compound; symmetry; method; result
KFeCr₂O₇(O₂); P2₁/m; r²SCAN+U; hole mass along the b-axis 1.5 m_e
Cd₂Sn₃O₈; C2/m; DFT (r2SCAN); "hole mass along the b-axis 1.4 m_e; valence-band hole effective mass at an angle of 2° to a 2.2 m_e"
Sr₃Y₂PuN₆; C2/m; DFT (r2SCAN); "hole mass 13° off the c-axis 0.58 m_e; hole effective mass mh* at 13° from the (100) normal 1.6 m_e; hole mass along the b-axis 2.0 m_e"
CsYZnCl6; P312; r²SCAN+rVV10; "mh (∥ ab) 7.5 m_e; hole eff. mass (c direction) 16 m_e"
HfP2O7; P-1; DFT (r2SCAN); "valence-band hole effective mass at an angle of 9° to a 5.1 m_e; hole mass 3° off the c-axis 10 m_e; effective hole mass at 8 degrees from the direction perpendicular to the a–c plane 14 m_e"
Fr₂Ga₂As₂O; C2/m; r²SCAN+rVV10; "hole mass along the b-axis 1.6 m_e; hole effective mass mh* at 3° from the (100) normal 1.9 m_e; hole mass 3° off the c-axis 3.0 m_e"
Rb₂CaCeSe₄; P2/m; r²SCAN+rVV10; "hole effective mass at 20° from [101] 0.85 m_e; hole mass along the b-axis 1.4 m_e; hole effective mass at 13° from [101̄] 2.8 m_e"
MgSiTeO6; P-31c; DFT (r2SCAN); "mh (∥ ab) 12 m_e; hole eff. mass (c direction) 2.5 m_e"
RbHgIF₂; P2₁/m; r²SCAN+rVV10; "hole mass along the b-axis 4.0 m_e; hole eff. mass (c direction) 8.0 m_e; hole effective mass perpendicular to the bc plane 30 m_e"
IrClF₄; P2₁; r²SCAN+rVV10; "hole effective mass along [101] 1.5 m_e; hole mass along the b-axis 1.9 m_e"
C₁₆H₁₄N₄O₃S; P1̄; r²SCAN+rVV10; "hole effective mass at 13° from [110] 10 m_e; hole effective mass at 9° from [11̄0] 14 m_e"
BaCr₄S₇; P2₁/c; DFT (r2SCAN); "hole mass 2° off the c-axis 1.3 m_e; hole mass along the b-axis 4.8 m_e; hole effective mass mh* at 2° from the (100) normal 5.6 m_e"
C₂₈H₂₈CuN₁₄; P1̄; r²SCAN+rVV10; hole mass along the b-axis 4.1 m_e
Rb3Tl3HgF8; R-3m; DFT (r2SCAN); "mh (∥ ab) 8.7 m_e; hole eff. mass (c direction) 9.9 m_e"
Ca₃IrO₆; P2₁/c; DFT (r2SCAN); "effective mass of holes at 14° to the ab-plane normal 2.9 m_e; hole mass along the b-axis 3.9 m_e; valence-band hole effective mass at an angle of 14° to a 5.7 m_e"
Sr3Mg2Cu2As4; P-3m1; DFT (r2SCAN); "mh (∥ ab) 0.21 m_e; hole eff. mass (c direction) 18 m_e"
K₃Sm₂TbTe₆; C2/m; r²SCAN+rVV10; "hole mass along the b-axis 0.38 m_e; hole effective mass along a 0.38 m_e; hole effective mass mh* normal to the (001) plane 2.1 m_e"
RbDy₂CuSe₄; Cmcm; r²SCAN+rVV10; "hole effective mass along a 0.34 m_e; hole eff. mass (c direction) 1.2 m_e; hole mass along the b-axis 2.2 m_e"
SrGaNpO₆; P3̄1c; DFT (r2SCAN); "mh (∥ ab) 12 m_e; hole eff. mass (c direction) 3.6 m_e"
BaMnS₃; P6₃/mmc; DFT (r2SCAN); "mh (∥ ab) 0.61 m_e; hole eff. mass (c direction) 1.2 m_e"
CuNbO₃; P2₁/c; DFT (r2SCAN); "hole mass along the b-axis 1.8 m_e; hole effective mass at 19° from [101̄] 3.6 m_e; hole effective mass along [101] 9.6 m_e"
C₁₄H₆CaCuN₂O₈; P2₁/c; r²SCAN+rVV10; "hole mass along the b-axis 9.3 m_e; valence-band hole effective mass at an angle of 13° to a 32 m_e"
Cs2AsTe3; P21/c; r²SCAN+rVV10; "hole mass 13° off the c-axis 0.85 m_e; hole mass along the b-axis 1.7 m_e; hole effective mass mh* at 13° from the (100) normal 4.0 m_e"
Y₂MoO₃(SeO₃)₃; P1̄; DFT (r2SCAN); "effective hole mass at 31 degrees from the direction perpendicular to the a–c plane 3.9 m_e; hole effective mass mh* at 32° from the (100) normal 7.2 m_e; hole mass 45° off the c-axis 8.1 m_e"